Simulation summary

tetragonal LiSrN (space group P42/mmc, no. 131) by HSE06 + spin-orbit coupling => undoped electrical conductivity over relaxation time along the a axis at 600 K 6.6e-05 ×10¹⁸ per Ω m s, undoped electrical conductivity over relaxation time along the a axis at 900 K 0.0051 ×10¹⁸ per Ω m s, intrinsic σ/τ along c at 600 K 0.00011 ×10¹⁸ per Ω m s, intrinsic σ/τ along c at 900 K 0.0082 ×10¹⁸ per Ω m s
2H-MoSe2 (space group P63/mmc) by HSE06 + spin-orbit coupling => intrinsic conductivity per unit relaxation time (σ/τ) at T = 900 K 0.0024 ×10¹⁸ per Ω m s
Ba2Bi2O7 (space group Imma) by r²SCAN + spin-orbit coupling (remark: The undoped crystal's own electrons and holes change the coefficient by 10 μV/K or more up to 10¹⁸ per cm³ at 600 K and up to 10²⁰ at 900 K, and the second set's often at heavier doping and lower temperature too. Those values, of which some even have their sign reversed, hang on the gap, and on giving electrons and holes the same relaxation time. r2SCAN usually makes a gap too narrow. HSE06 gives these bands a gap of 1.47 eV) => undoped electrical conductivity over relaxation time along the a axis at 600 K 0.016 ×10¹⁸ per Ω m s, undoped electrical conductivity over relaxation time along the a axis at 900 K 0.22 ×10¹⁸ per Ω m s, conductivity-to-relaxation-time ratio (undoped, b direction, 600 K) 0.020 ×10¹⁸ per Ω m s, conductivity-to-relaxation-time ratio (undoped, b direction, 900 K) 0.27 ×10¹⁸ per Ω m s, intrinsic σ/τ along c at 600 K 0.024 ×10¹⁸ per Ω m s, intrinsic σ/τ along c at 900 K 0.30 ×10¹⁸ per Ω m s
tetragonal Ga4GeSb2Se (space group I-42m, no. 121) by r²SCAN + spin-orbit coupling (remark: The undoped crystal's own electrons and holes change the coefficient by 10 μV/K or more up to 10¹⁹ per cm³ at 600 K and up to 10¹⁹ at 900 K, and the second set's often at heavier doping and lower temperature too. Those values, of which some even have their sign reversed, hang on the gap, and on giving electrons and holes the same relaxation time. r2SCAN usually makes a gap too narrow. HSE06 gives these bands a gap of 0.58 eV) => undoped electrical conductivity over relaxation time along the a axis at 300 K 0.010 ×10¹⁸ per Ω m s, undoped electrical conductivity over relaxation time along the a axis at 600 K 0.31 ×10¹⁸ per Ω m s, undoped electrical conductivity over relaxation time along the a axis at 900 K 1.3 ×10¹⁸ per Ω m s, intrinsic σ/τ along c at 300 K 0.0097 ×10¹⁸ per Ω m s, intrinsic σ/τ along c at 600 K 0.30 ×10¹⁸ per Ω m s, intrinsic σ/τ along c at 900 K 1.3 ×10¹⁸ per Ω m s